Calculated properties

Compound  Space group  Method  Energy below which phonons contribute half of the electrical resistivity at 77 K [meV]
IrRuMg₄Ge₂  P-6m2, #187  DFT (r2SCAN)  8.8
Rh₄SrAs₁₂  Im-3, #204  DFT (r2SCAN)  16